Computed values

Sr3W2O9 (space group C2/c)
functional: r²SCAN
Sr root mean square displacement (1D RMSD) at 298 K: 0.093 angstrom
W root mean square displacement (1D RMSD) at 298 K: 0.063 angstrom
O root mean square displacement (1D RMSD) at 298 K: 0.100 angstrom

La2Se3 (lanthanum sesquiselenide) (space group P21/m)
functional: r2SCAN+rVV10
La root mean square displacement (1D RMSD) at 298 K: 0.093 angstrom
Se root mean square displacement (1D RMSD) at 298 K: 0.099 angstrom